First-principles data

Sm2Pd2Pb intermetallic (P4/mbm) | r2SCAN | g(E_F): 0.53 per eV per atom
Ba3Ir2Zn7 intermetallic (I4/mmm) | r2SCAN | g(E_F): 0.34 per eV per atom
Cr(SO4)2 (C2/m) | r2SCAN+U+rVV10 | g(E_F): 0.20 per eV per atom
ScPt2In intermetallic (Cmcm) | r2SCAN | g(E_F): 0.43 per eV per atom
Y2PtAl3 intermetallic (P63/mmc) | r2SCAN | g(E_F): 0.75 per eV per atom
La3Ni2PdSn3 intermetallic (P-62m) | r2SCAN | g(E_F): 0.30 per eV per atom
Ca4Ag3In intermetallic (R-3m) | r2SCAN | g(E_F): 0.44 per eV per atom
Zr6Co5Rh intermetallic (Cmmm) | r2SCAN | g(E_F): 0.58 per eV per atom
VPt3 intermetallic (Pm-3m) | r2SCAN | g(E_F): 0.95 per eV per atom
Y4Rh3Cu intermetallic (P4/mmm) | r2SCAN | g(E_F): 0.59 per eV per atom
Gd3Zn11 intermetallic (Immm) | r2SCAN | g(E_F): 0.44 per eV per atom
Y2Pd5Sn2 intermetallic (P4/mmm) | r2SCAN | g(E_F): 0.38 per eV per atom
SrGeP (P4/nmm) | r2SCAN+rVV10 | g(E_F): 0.30 per eV per atom
silver antimonide (Ag5Sb) (P-62m) | r2SCAN | g(E_F): 0.32 per eV per atom
Sc11Pd4In9 intermetallic (Cmmm) | r2SCAN | g(E_F): 0.45 per eV per atom
Mg2PtAu4 intermetallic (I4/mmm) | r2SCAN | g(E_F): 0.19 per eV per atom
ordered Pd3In0.5Ga0.5 (P4/mmm) | r2SCAN | g(E_F): 0.80 per eV per atom
Au2InGa (C2/m) | r2SCAN | g(E_F): 0.32 per eV per atom
Ce4Ni6Al23 intermetallic (C2/m) | r2SCAN | g(E_F): 0.43 per eV per atom
niobium gallium phosphide (Nb5GaP2) (I4/mcm) | r2SCAN | g(E_F): 0.49 per eV per atom
Au5Si2Bi2 (P-1) | r2SCAN | g(E_F): 0.30 per eV per atom